When an oxygen self-interstitial in kyawthuite (BiSbO4) (in the growth regime where the defect forms most readily) is calculated with r2SCAN with HSE06 band edges, the charge-state +1 formation energy (E_F at the VB maximum) is 1.81 eV, the charge-state 0 formation energy (E_F at the VB maximum) is 3.52 eV and the charge-state -1 formation energy (E_F at the VB maximum) is 6.57 eV.
When magnesium-site lithium in antifluorite Mg2Sn (in the growth regime where the defect forms most readily) is calculated with r2SCAN with HSE06 band edges, the charge-state 0 formation energy (E_F at the VB maximum) is 0.11 eV and the charge-state -1 formation energy (E_F at the VB maximum) is 0.12 eV.
When a missing oxygen atom in CaAs2O6 [P-31m] (in the growth regime where the defect forms most readily) is calculated with r2SCAN with HSE06 band edges (remark: further charges may be stable), the charge-state +2 formation energy (E_F at the VB maximum) is -3.44 eV, the charge-state +1 formation energy (E_F at the VB maximum) is -0.44 eV, the charge-state 0 formation energy (E_F at the VB maximum) is 2.44 eV, the charge-state -1 formation energy (E_F at the VB maximum) is 6.98 eV and the charge-state -2 formation energy (E_F at the VB maximum) is 11.93 eV.
We ran r2SCAN with HSE06 band edges on Y vacancy in A-type Y2O3 [P-3m1] (in the growth that favours it most) (remark: further charges may be stable) and found that its charge-state +2 formation energy (E_F at the VB maximum) is 2.90 eV, its charge-state +1 formation energy (E_F at the VB maximum) is 3.52 eV, its charge-state 0 formation energy (E_F at the VB maximum) is 5.01 eV, its charge-state -1 formation energy (E_F at the VB maximum) is 6.25 eV and its charge-state -3 formation energy (E_F at the VB maximum) is 9.12 eV.
When a missing hydrogen atom in Sr(OH)2 [Pnma] (Wyckoff 4c, x = 0.41, y = 0.25, z = 0.19, in the chemical potential limit that most favors the defect) is calculated with r2SCAN with HSE06 band edges, the charge-state +1 formation energy (E_F at the VB maximum) is -0.37 eV, the charge-state 0 formation energy (E_F at the VB maximum) is 1.31 eV and the charge-state -1 formation energy (E_F at the VB maximum) is 3.68 eV.
When sulfur-site chlorine in zinc-blende CdS [F-43m] (in the growth regime where the defect forms most readily) is calculated with r2SCAN with HSE06 band edges (remark: further charges may be stable), the charge-state +1 formation energy (E_F at the VB maximum) is -1.37 eV and the charge-state 0 formation energy (E_F at the VB maximum) is 0.71 eV.
When antisite tellurium on the selenium sublattice in Zn3TeSe2 [Cc] (at (0.39, 0.25, 0.63) on Wyckoff site 4a, growth optimized to form this defect) is calculated with r2SCAN+rVV10 with HSE06 band edges, the charge-state 0 formation energy (E_F at the VB maximum) is 0.00 eV.
We ran r2SCAN with HSE06 band edges on antisite silver on the magnesium sublattice in Ag2MgSnS4 [I-4] (in the growth regime where the defect forms most readily) and found that its charge-state -1 formation energy (E_F at the VB maximum) is 1.30 eV.